crystal, symmetry, theory, remark, net magnetic moment [μB/formula unit]
TlNbO4, P2/c, r2SCAN meta-GGA, -, 0.00
CoAgCs₃O₄, Immm, r2SCAN meta-GGA, -, 0.00
Fe2CoPt3, P2/m, r2SCAN+rVV10, another spin order may be lower, 9.69
low-temperature CrI₃, -, DFT-LDA, -, 3.0
Mn3Al2Si3O12, Ia-3d, r2SCAN meta-GGA, in its own antiferromagnetic order, 0.00
SrLaPrCo2ThO8, P4mm, HSE06 hybrid DFT, 4f moments left out, 0.00
LaRu2B2, Fddd, DFT (PBE), -, 0.00
MgRuCo2C, P4/mmm, r2SCAN meta-GGA, other calculations of this phase find no net moment, 2.02